According to r2SCAN+U, BiMg2MnO6 [R3] has a constant-volume heat capacity at 50 K of 20 J/(mol K), a constant-volume heat capacity at 100 K of 63 J/(mol K), a constant-volume heat capacity at 200 K of 148 J/(mol K), a constant-volume heat capacity at 298 K of 192 J/(mol K), a constant-volume heat capacity at 600 K of 233 J/(mol K) and a constant-volume heat capacity at 1000 K of 243 J/(mol K). At the r²SCAN level, Ba$_3$GdRe$_2$O$_9$ [P6$_3$/mmc] shows a constant-volume heat capacity at 50 K of 88 J/(mol K), a constant-volume heat capacity at 100 K of 176 J/(mol K), a constant-volume heat capacity at 200 K of 272 J/(mol K), a constant-volume heat capacity at 298 K of 315 J/(mol K), a constant-volume heat capacity at 600 K of 357 J/(mol K) and a constant-volume heat capacity at 1000 K of 368 J/(mol K). At the r²SCAN level, Ba$_2$Zn$_2$P$_2$O [C2/m] shows a constant-volume heat capacity at 50 K of 54.6 J/(mol K), a constant-volume heat capacity at 100 K of 107.8 J/(mol K), a constant-volume heat capacity at 200 K of 149.8 J/(mol K), a constant-volume heat capacity at 298 K of 162.4 J/(mol K), a constant-volume heat capacity at 600 K of 171.5 J/(mol K) and a constant-volume heat capacity at 1000 K of 173.6 J/(mol K). According to r²SCAN, Li(H$_2$SeO$_3$)(HSeO$_3$) [Pc] has a constant-volume heat capacity at 50 K of 38 J/(mol K), a constant-volume heat capacity at 100 K of 84 J/(mol K), a constant-volume heat capacity at 200 K of 145 J/(mol K), a constant-volume heat capacity at 298 K of 182 J/(mol K), a constant-volume heat capacity at 600 K of 239 J/(mol K) and a constant-volume heat capacity at 1000 K of 266 J/(mol K). According to r²SCAN, Rb$_2$CrO$_4$ [Pnma] has a constant-volume heat capacity at 50 K of 58.8 J/(mol K), a constant-volume heat capacity at 100 K of 91.0 J/(mol K), a constant-volume heat capacity at 200 K of 120.4 J/(mol K), a constant-volume heat capacity at 298 K of 137.2 J/(mol K), a constant-volume heat capacity at 600 K of 160.3 J/(mol K) and a constant-volume heat capacity at 1000 K of 168.7 J/(mol K). According to r2SCAN+U, Na14Mn2O9 [P-3] has a constant-volume heat capacity at 50 K of 78 J/(mol K), a constant-volume heat capacity at 100 K of 262 J/(mol K), a constant-volume heat capacity at 200 K of 470 J/(mol K), a constant-volume heat capacity at 298 K of 545 J/(mol K), a constant-volume heat capacity at 600 K of 602 J/(mol K) and a constant-volume heat capacity at 1000 K of 615 J/(mol K). According to r²SCAN, Li$_3$GdSb$_2$ [P$\bar{3}$m1] has a constant-volume heat capacity at 50 K of 45.0 J/(mol K), a constant-volume heat capacity at 100 K of 85.2 J/(mol K), a constant-volume heat capacity at 200 K of 122.4 J/(mol K), a constant-volume heat capacity at 298 K of 135.6 J/(mol K), a constant-volume heat capacity at 600 K of 145.8 J/(mol K) and a constant-volume heat capacity at 1000 K of 148.2 J/(mol K). Experiment gives Cr2AlC (P63/mmc) a heat capacity of 84 J/(mol K) (ceramic, 298 K). According to r²SCAN, Cr2AlC MAX phase [P63/mmc] has a constant-volume heat capacity at 50 K of 4.4 J/(mol K), a constant-volume heat capacity at 100 K of 26.8 J/(mol K), a constant-volume heat capacity at 200 K of 60.8 J/(mol K), a constant-volume heat capacity at 298 K of 76.8 J/(mol K), a constant-volume heat capacity at 600 K of 92.8 J/(mol K) and a constant-volume heat capacity at 1000 K of 97.2 J/(mol K). According to r2SCAN+rVV10, MgS$_2$O$_6$F$_2$ [P$\bar{3}$] has a constant-volume heat capacity at 50 K of 37 J/(mol K), a constant-volume heat capacity at 100 K of 81 J/(mol K), a constant-volume heat capacity at 200 K of 139 J/(mol K), a constant-volume heat capacity at 298 K of 176 J/(mol K), a constant-volume heat capacity at 600 K of 232 J/(mol K) and a constant-volume heat capacity at 1000 K of 256 J/(mol K). At the r2SCAN+U level, Ba$_3$Zr$_2$VO$_9$ [C2/m] shows a constant-volume heat capacity at 50 K of 58 J/(mol K), a constant-volume heat capacity at 100 K of 148 J/(mol K), a constant-volume heat capacity at 200 K of 260 J/(mol K), a constant-volume heat capacity at 298 K of 309 J/(mol K), a constant-volume heat capacity at 600 K of 354 J/(mol K) and a constant-volume heat capacity at 1000 K of 366 J/(mol K). According to r²SCAN, soddyite (U$_2$SiO$_8$·2H$_2$O) has a constant-volume heat capacity at 50 K of 56 J/(mol K), a constant-volume heat capacity at 100 K of 128 J/(mol K), a constant-volume heat capacity at 200 K of 221 J/(mol K), a constant-volume heat capacity at 298 K of 275 J/(mol K), a constant-volume heat capacity at 600 K of 345 J/(mol K) and a constant-volume heat capacity at 1000 K of 377 J/(mol K). At the r²SCAN level, Pd$_7$Ga$_3$ [C2/m] shows a constant-volume heat capacity at 50 K of 89 J/(mol K), a constant-volume heat capacity at 100 K of 177 J/(mol K), a constant-volume heat capacity at 200 K of 227 J/(mol K), a constant-volume heat capacity at 298 K of 239 J/(mol K), a constant-volume heat capacity at 600 K of 247 J/(mol K) and a constant-volume heat capacity at 1000 K of 248 J/(mol K). At the r²SCAN level, TlAs2O6 [P-31m] shows a constant-volume heat capacity at 50 K of 28.8 J/(mol K), a constant-volume heat capacity at 100 K of 60.3 J/(mol K), a constant-volume heat capacity at 200 K of 119.7 J/(mol K), a constant-volume heat capacity at 298 K of 158.4 J/(mol K), a constant-volume heat capacity at 600 K of 203.4 J/(mol K) and a constant-volume heat capacity at 1000 K of 216.0 J/(mol K). According to r²SCAN, Tb$_2$SiO$_4$Se [Pbcm] has a constant-volume heat capacity at 50 K of 33.6 J/(mol K), a constant-volume heat capacity at 100 K of 75.2 J/(mol K), a constant-volume heat capacity at 200 K of 124.0 J/(mol K), a constant-volume heat capacity at 298 K of 150.4 J/(mol K), a constant-volume heat capacity at 600 K of 182.4 J/(mol K) and a constant-volume heat capacity at 1000 K of 192.8 J/(mol K). According to r²SCAN, Tb$_2$O(SeO$_3$)$_2$ [P4$_2$/ncm] has a constant-volume heat capacity at 50 K of 41 J/(mol K), a constant-volume heat capacity at 100 K of 99 J/(mol K), a constant-volume heat capacity at 200 K of 173 J/(mol K), a constant-volume heat capacity at 298 K of 211 J/(mol K), a constant-volume heat capacity at 600 K of 254 J/(mol K) and a constant-volume heat capacity at 1000 K of 266 J/(mol K). At the r²SCAN level, MgSbAsO$_6$ [P$\bar{3}$1c] shows a constant-volume heat capacity at 50 K of 13.5 J/(mol K), a constant-volume heat capacity at 100 K of 47.7 J/(mol K), a constant-volume heat capacity at 200 K of 114.3 J/(mol K), a constant-volume heat capacity at 298 K of 155.7 J/(mol K), a constant-volume heat capacity at 600 K of 202.5 J/(mol K) and a constant-volume heat capacity at 1000 K of 216.0 J/(mol K). According to r2SCAN+rVV10, ordered Mg$_{0.25}$Hg$_{0.5}$Cd$_{0.25}$Se [I$\bar{4}$2m] has a constant-volume heat capacity at 50 K of 22.6 J/(mol K), a constant-volume heat capacity at 100 K of 36.4 J/(mol K), a constant-volume heat capacity at 200 K of 45.4 J/(mol K), a constant-volume heat capacity at 298 K of 47.8 J/(mol K), a constant-volume heat capacity at 600 K of 49.4 J/(mol K) and a constant-volume heat capacity at 1000 K of 49.6 J/(mol K). According to r²SCAN, K$_2$HgO$_2$ [I4/mmm] has a constant-volume heat capacity at 50 K of 41.0 J/(mol K), a constant-volume heat capacity at 100 K of 76.0 J/(mol K), a constant-volume heat capacity at 200 K of 101.5 J/(mol K), a constant-volume heat capacity at 298 K of 111.5 J/(mol K), a constant-volume heat capacity at 600 K of 120.5 J/(mol K) and a constant-volume heat capacity at 1000 K of 123.0 J/(mol K). According to r2SCAN+U, Ruddlesden–Popper Ca$_3$Mn$_2$O$_7$ [Cmc2$_1$] has a constant-volume heat capacity at 50 K of 22 J/(mol K), a constant-volume heat capacity at 100 K of 84 J/(mol K), a constant-volume heat capacity at 200 K of 182 J/(mol K), a constant-volume heat capacity at 298 K of 232 J/(mol K), a constant-volume heat capacity at 600 K of 278 J/(mol K) and a constant-volume heat capacity at 1000 K of 292 J/(mol K). According to r2SCAN+rVV10, BaP [P$\bar{6}$2m] has a constant-volume heat capacity at 50 K of 20.2 J/(mol K), a constant-volume heat capacity at 100 K of 35.2 J/(mol K), a constant-volume heat capacity at 200 K of 44.6 J/(mol K), a constant-volume heat capacity at 298 K of 47.2 J/(mol K), a constant-volume heat capacity at 600 K of 49.2 J/(mol K) and a constant-volume heat capacity at 1000 K of 49.6 J/(mol K). According to r²SCAN, UVSe$_3$ [Pnma] has a constant-volume heat capacity at 50 K of 45.0 J/(mol K), a constant-volume heat capacity at 100 K of 88.0 J/(mol K), a constant-volume heat capacity at 200 K of 113.0 J/(mol K), a constant-volume heat capacity at 298 K of 119.5 J/(mol K), a constant-volume heat capacity at 600 K of 123.5 J/(mol K) and a constant-volume heat capacity at 1000 K of 124.0 J/(mol K). At the r2SCAN+rVV10 level, Ca(N$_2$H$_4$)$_2$(BH$_4$)$_2$ [C2/m] shows a constant-volume heat capacity at 50 K of 41 J/(mol K), a constant-volume heat capacity at 100 K of 101 J/(mol K), a constant-volume heat capacity at 200 K of 177 J/(mol K), a constant-volume heat capacity at 298 K of 225 J/(mol K), a constant-volume heat capacity at 600 K of 338 J/(mol K) and a constant-volume heat capacity at 1000 K of 428 J/(mol K). As measured, AlN (wurtzite, P63mc) has a heat capacity of 30.6 J/(mol K) (300 K). According to r²SCAN, AlN [P4$_2$/mnm] has a constant-volume heat capacity at 50 K of 1.0 J/(mol K), a constant-volume heat capacity at 100 K of 6.0 J/(mol K), a constant-volume heat capacity at 200 K of 19.4 J/(mol K), a constant-volume heat capacity at 298 K of 29.8 J/(mol K), a constant-volume heat capacity at 600 K of 43.0 J/(mol K) and a constant-volume heat capacity at 1000 K of 47.2 J/(mol K). According to r2SCAN+U, Ba4FeTi2O10 [Cmce] has a constant-volume heat capacity at 50 K of 76 J/(mol K), a constant-volume heat capacity at 100 K of 165 J/(mol K), a constant-volume heat capacity at 200 K of 282 J/(mol K), a constant-volume heat capacity at 298 K of 342 J/(mol K), a constant-volume heat capacity at 600 K of 400 J/(mol K) and a constant-volume heat capacity at 1000 K of 415 J/(mol K). According to r²SCAN, Hf$_2$FePtSb$_2$ [I$\bar{4}$2d] has a constant-volume heat capacity at 50 K of 44.4 J/(mol K), a constant-volume heat capacity at 100 K of 99.6 J/(mol K), a constant-volume heat capacity at 200 K of 133.2 J/(mol K), a constant-volume heat capacity at 298 K of 142.2 J/(mol K), a constant-volume heat capacity at 600 K of 147.6 J/(mol K) and a constant-volume heat capacity at 1000 K of 148.8 J/(mol K). At the r2SCAN+rVV10 level, rocksalt PbPo shows a constant-volume heat capacity at 50 K of 39.4 J/(mol K), a constant-volume heat capacity at 100 K of 46.8 J/(mol K), a constant-volume heat capacity at 200 K of 49.0 J/(mol K), a constant-volume heat capacity at 298 K of 49.6 J/(mol K), a constant-volume heat capacity at 600 K of 49.8 J/(mol K) and a constant-volume heat capacity at 1000 K of 49.8 J/(mol K). At the r²SCAN level, MnSc2Se2S2 [Cm] shows a constant-volume heat capacity at 50 K of 40.6 J/(mol K), a constant-volume heat capacity at 100 K of 101.5 J/(mol K), a constant-volume heat capacity at 200 K of 148.4 J/(mol K), a constant-volume heat capacity at 298 K of 161.7 J/(mol K), a constant-volume heat capacity at 600 K of 171.5 J/(mol K) and a constant-volume heat capacity at 1000 K of 173.6 J/(mol K). According to r²SCAN, Ba$_4$MnGa$_2$S$_6$F$_4$ [Cmce] has a constant-volume heat capacity at 50 K of 119 J/(mol K), a constant-volume heat capacity at 100 K of 252 J/(mol K), a constant-volume heat capacity at 200 K of 359 J/(mol K), a constant-volume heat capacity at 298 K of 393 J/(mol K), a constant-volume heat capacity at 600 K of 415 J/(mol K) and a constant-volume heat capacity at 1000 K of 422 J/(mol K). At the r²SCAN level, Ag5AuF8 [I-4] shows a constant-volume heat capacity at 50 K of 133 J/(mol K), a constant-volume heat capacity at 100 K of 223 J/(mol K), a constant-volume heat capacity at 200 K of 295 J/(mol K), a constant-volume heat capacity at 298 K of 321 J/(mol K), a constant-volume heat capacity at 600 K of 342 J/(mol K) and a constant-volume heat capacity at 1000 K of 346 J/(mol K). At the r²SCAN level, CaMgP$_2$O$_7$ [P$\bar{1}$] shows a constant-volume heat capacity at 50 K of 22 J/(mol K), a constant-volume heat capacity at 100 K of 68 J/(mol K), a constant-volume heat capacity at 200 K of 138 J/(mol K), a constant-volume heat capacity at 298 K of 178 J/(mol K), a constant-volume heat capacity at 600 K of 236 J/(mol K) and a constant-volume heat capacity at 1000 K of 258 J/(mol K). At the r²SCAN level, inverse spinel Zn$_2$SnO$_4$ [Imma] shows a constant-volume heat capacity at 50 K of 20.3 J/(mol K), a constant-volume heat capacity at 100 K of 56.0 J/(mol K), a constant-volume heat capacity at 200 K of 109.2 J/(mol K), a constant-volume heat capacity at 298 K of 137.2 J/(mol K), a constant-volume heat capacity at 600 K of 163.1 J/(mol K) and a constant-volume heat capacity at 1000 K of 170.1 J/(mol K). According to r²SCAN, CaPtF$_6$ [P$\bar{3}$1c] has a constant-volume heat capacity at 50 K of 39.2 J/(mol K), a constant-volume heat capacity at 100 K of 84.8 J/(mol K), a constant-volume heat capacity at 200 K of 138.4 J/(mol K), a constant-volume heat capacity at 298 K of 164.0 J/(mol K), a constant-volume heat capacity at 600 K of 188.8 J/(mol K) and a constant-volume heat capacity at 1000 K of 195.2 J/(mol K).